Calculated properties

According to r2SCAN, tetragonal Sc2P3N7 (space group P-42_1m, tetragonal) has an ordinary refractive index of 2.315 and a refractive index nc (E ∥ c) of 2.391. At the r²SCAN+rVV10 with HSE06 band edges level, Li_Sr in NaCl-type SrS shows a transition level ε(1-/0) measured from the VBM of 0.63 eV and a transition level ε(1-/0) measured down from the CBM of 2.81 eV.